First-principles data

## La4Pd3Si (space group Pmm2), (100) surface, ending in La2PdSi over La2Pd2
r²SCAN results
workfunction: 3.3 eV

## Mn1 Pd6 Sb1 (space group P4/mmm)
r²SCAN results
average Bader volume of Mn: 11.2 Å³
average Bader volume of Pd: 16.1 Å³
average Bader volume of Sb: 16.6 Å³

## Br6 S1 Sr4 (space group P42/nmc)
r2SCAN+rVV10 shifted to the HSE06 gap results
static refractive index n(0): 1.81
high-frequency dielectric constant: 3.27
index of refraction at 589 nm: 1.84
long-wavelength birefringence: 0.007
birefringence (λ = 589 nm): 0.008
Abbe number (νd): 31

## F1 Se1 Tl3 (space group P21/m)
r2SCAN+rVV10 results
conduction-band density-of-states effective mass: 0.45 m0
effective conduction band density of states (300 K): 7.5e+18 cm⁻³
energy separation to the next conduction band: 0.43 eV
valence-band hole effective mass: 0.40 m0
density-of-states mass md* for holes: 0.42 m0
VB effective density of states at 300 K: 6.8e+18 cm⁻³

## Cu2SiSe2.25S0.75 (space group Cc), random alloy
r²SCAN results
mixing energy: 6.2 meV per atom
interaction parameter Ω: 0.067 eV per shared site
ρ: 4.99 g/cc
excess volume relative to Vegard's law: -0.1 %

## Br6 In1 Sr1 Y1 (space group P-31c)
r2SCAN+rVV10 results
hole eff. mass (ab plane): 0.78 m0
hole effective mass along [001]: 0.79 m0

## Cr2 Se6 Tl3 Zr1 (space group C2/m)
HSE06 results
calculated energy gap: 0.0 eV

## C16H12Br2CuN2O2 (space group P-1)
r2SCAN+rVV10 results
formation energy relative to the convex hull: 308 meV per atom
atomisation energy per atom: 5.04 eV atom⁻¹
ρ: 2.19 g/cc